## RuLaAsO (P4/nmm, No. 129)
GGA-PBEsol results
volume: 17.6 Å³ per atom